Simulation summary

At the AMSET (r²SCAN's bands fitted to HSE06's, with spin-orbit coupling) level, Cd₂Mg₄Ba₃As₆ (P31m) (temperature: 300, bands: hse06, carriers: electrons, doping: 19) shows a Seebeck coefficient calculated with AMSET at room temperature and an electron concentration of 10¹⁹ cm⁻³ of -326 uV/K, an AMSET power factor at room temperature and optimal electron doping of 52.9 μW/(cm K²) and a ZT at optimal n-type doping (T = 300 K, assumed κ_L) of 0.85.